DFT results

V13Rh3 (space group Amm2, orthorhombic); r²SCAN+DMFT at 600 K with a fixed double counting; magnetic-ion share of the DMFT DOS at the gap edge where that share is smaller (0 if gapless or if a wide band sets the gap) 0.00 %
NiRhSe4 (space group P21/c), double counting: fixed, bands: r2scan, kelvin: 600; r²SCAN+DMFT at 600 K with a fixed double counting; magnetic-ion share of the DMFT DOS at the gap edge where that share is smaller (0 if gapless or if a wide band sets the gap) 0.00 %
NbCuGe (space group P4/nmm, tetragonal); r²SCAN+DMFT at 600 K with a fixed double counting; magnetic-ion share of the DMFT DOS at the gap edge where that share is smaller (0 if gapless or if a wide band sets the gap) 0.00 %
Co4B2H (space group I-42m, tetragonal), double counting: fixed, kelvin: 600; PBEsol+DMFT at 600 K with a fixed double counting; magnetic-ion share of the DMFT DOS at the gap edge where that share is smaller (0 if gapless or if a wide band sets the gap) 0.00 %
Co4Pt (space group I4/m, tetragonal); r²SCAN+DMFT at 600 K with a fixed double counting; magnetic-ion share of the DMFT DOS at the gap edge where that share is smaller (0 if gapless or if a wide band sets the gap) 0.00 %
TiTaCo6 (space group Fm-3m), double counting: fixed, bands: pbesol, kelvin: 600; PBEsol+DMFT at 600 K with a fixed double counting; magnetic-ion share of the DMFT DOS at the gap edge where that share is smaller (0 if gapless or if a wide band sets the gap) 0.00 %
Li2RuO3 (space group C2/m, monoclinic), u: 5.0, double counting: following, bands: r2scan, kelvin: 600; r²SCAN+DMFT at 600 K with U = 5 eV; magnetic-ion share of the DMFT DOS at the gap edge where that share is smaller (0 if gapless or if a wide band sets the gap) 0.00 %